compound  space group  theory  remark  result
Hf<sub>4</sub>GeSn<sub>3</sub>  P-43m, no. 215  r2SCAN+rVV10  -  unit cell volume 260.4 Å³; number of formula units Z 1
Ta<sub>4</sub>Ir<sub>5</sub>Sb<sub>5</sub>  I-4, no. 82  HSE  -  unit cell volume 581.6 Å³; number of atoms in the cell 28
Mg<sub>3</sub>HgTe<sub>3</sub>Se  R3m, no. 160  mBEEF  -  unit cell volume (hexagonal axes) 776.4 Å³; number of formula units Z 3; volume per atom 32.35 Å³
Sc2Au2Zn3  C2/m  PET-MAD-S 1.6 (machine-learned potential)  -  unit cell volume 245.5 Å³; number of formula units Z 2
tritin tetraoxide (Sn<sub>3</sub>O<sub>4</sub>)  P4<sub>2</sub>/mbc, no. 135  r²SCAN  -  unit cell volume 468.7 Å³; number of atoms in the cell 28
CaCl2-type calcium dibromide  -  r2SCAN+rVV10  -  unit cell volume 192.6 Å³; number of atoms in the cell 6; volume per atom 32.10 Å³
Zn<sub>16</sub>PbGe<sub>8</sub>Si<sub>7</sub>As<sub>32</sub>  P-4, no. 81  r2SCANh  -  unit cell volume (64 atoms) 1420 Å³; volume per atom 22.18 Å³
C<sub>3</sub>Si  P3m1, no. 156  PET-MAD-S 1.6 (machine-learned potential)  -  unit cell volume (8 atoms) 64.35 Å³
RuIr  P-3m1  r²SCAN  -  unit cell volume (Z = 2) 55.75 Å³; volume per atom 13.94 Å³
Ta<sub>3</sub>As<sub>2</sub>  P4/m, no. 83  SevenNet-l3i5 (machine-learned potential)  -  unit cell volume (Z = 4) 347.7 Å³
Cs<sub>3</sub>RbIr<sub>2</sub>Cl<sub>2</sub>Br<sub>10</sub>  Pmm2, no. 25  r²SCAN  -  unit cell volume 598.8 Å³; number of formula units Z 1
Hf2SnGeO8  Imm2  GGA-PBEsol  -  unit cell volume (24 atoms) 278.8 Å³
In<sub>3</sub>BP<sub>2</sub>As<sub>2</sub>  Cmm2, no. 35  r²SCAN  -  unit cell volume (16 atoms) 364.3 Å³
Sc<sub>4</sub>In<sub>3</sub>N<sub>7</sub>  C2/m, no. 12  GGA-PBE  -  unit cell volume 340.4 Å³; number of formula units Z 2
RaAg<sub>2</sub>SnSe<sub>4</sub>  I222, no. 23  PET-MAD-S 1.6 (machine-learned potential)  -  unit cell volume (16 atoms) 480.6 Å³
CeScSe3  Cmcm  r²SCAN  -  unit cell volume 498.8 Å³; number of formula units Z 4
ZnCO<sub>3</sub>·5H<sub>2</sub>O  P-1, no. 2  r2SCAN+rVV10  -  unit cell volume 308.4 Å³; number of atoms in the cell 40; volume per atom 7.710 Å³
HfSi<sub>5</sub>C<sub>3</sub>Ge<sub>3</sub>  P3m1, no. 156  GGA-PBEsol  -  unit cell volume 175.4 Å³; number of atoms in the cell 12
GaSc2B3Sb6  P3m1  GGA-PBEsol  -  unit cell volume (12 atoms) 267.5 Å³
HfCuGe  Pnma, no. 62  r²SCAN  -  unit cell volume (Z = 4) 188.4 Å³
sodium bismuth disulfide (NaBiS<sub>2</sub>)  P4/mmm, no. 123  GGA-PBE  -  unit cell volume 93.13 Å³; number of atoms in the cell 4
Sr<sub>3</sub>YAg<sub>4</sub>  P4/mmm, no. 123  r²SCAN  -  unit cell volume (Z = 1) 224.2 Å³
LiRh2Zn3  Cmmm  r2SCAN+rVV10  -  unit cell volume (Z = 2) 158.6 Å³
silver diphosphide (AgP<sub>2</sub>)  P2<sub>1</sub>/c, no. 14  PBE+D4  -  unit cell volume (Z = 4) 220.6 Å³; volume per atom 18.38 Å³
NaYTc<sub>2</sub>O<sub>6</sub>  Pmc2<sub>1</sub>, no. 26  r²SCAN  -  unit cell volume (20 atoms) 228.8 Å³
CuBi<sub>2</sub>CrO<sub>6</sub>  C2/m, no. 12  PET-OMat-S (machine-learned potential)  doubtful: it relaxed to a cell whose proportions differ from the given one's by over 8%  unit cell volume 257.5 Å³; number of formula units Z 2
SnSbTe  P3m1, no. 156  GGA-PBEsol  -  unit cell volume 369.1 Å³; number of atoms in the cell 12
PdCdF6  R-3  GGA-PBEsol  -  unit cell volume (hexagonal axes, 24 atoms) 328.8 Å³
Ag<sub>2</sub>Au<sub>2</sub>TeSe  Amm2, no. 38  GGA-PBE  -  unit cell volume 315.0 Å³; number of atoms in the cell 12
Ag<sub>2</sub>FeSe<sub>2</sub>O<sub>6</sub>  R-3m, no. 166  MACE-MPA-0 (machine-learned potential)  not the ground state  unit cell volume (hexagonal axes, 33 atoms) 468.6 Å³
YSi2TaO8  I-4  GGA-PBEsol  -  unit cell volume 236.9 Å³; number of atoms in the cell 24
SnHf<sub>2</sub>MoS<sub>8</sub>  P3m1, no. 156  optB88-vdW  -  unit cell volume 259.2 Å³; number of atoms in the cell 12